Calculated properties

LaAu$_2$O$_4$ (lanthanum gold oxide) (No. 15)
functional: r2SCAN meta-GGA
electrons per atom (filled shells, La 5d): 1.1
band centre from the valence band top (filled shells, La 5d): -4.39 eV
electrons per atom (filled shells, La 4f): 0.2
band centre from the valence band top (filled shells, La 4f): -3.28 eV
electrons per atom (filled shells, Au 5d): 9.0
band centre from the valence band top (filled shells, Au 5d): -4.53 eV

V2NiRu (P4/mmm)
functional: r2SCAN meta-GGA
electrons per atom (filled shells, V 3d): 3.9
band centre from the Fermi level (filled shells, V 3d): -2.07 eV
electrons per atom (filled shells, Ni 3d): 8.8
band centre from the Fermi level (filled shells, Ni 3d): -2.31 eV
electrons per atom (filled shells, Ru 4d): 7.4
band centre from the Fermi level (filled shells, Ru 4d): -3.10 eV

VFeAlC (vanadium iron aluminum carbide) (No. 164)
functional: r2SCAN meta-GGA
electrons per atom (filled shells, V 3d): 3.9
band centre from the Fermi level (filled shells, V 3d): -2.69 eV
electrons per atom (filled shells, Fe 3d): 6.7
band centre from the Fermi level (filled shells, Fe 3d): -3.09 eV
electrons per atom (filled shells, Al 3p): 2.3
band centre from the Fermi level (filled shells, Al 3p): -3.97 eV

YTi3 (P63/mmc)
functional: r2SCAN meta-GGA
electrons per atom (filled shells, Y 4d): 2.4
band centre from the Fermi level (filled shells, Y 4d): -1.33 eV
electrons per atom (filled shells, Ti 3d): 2.9
band centre from the Fermi level (filled shells, Ti 3d): -1.09 eV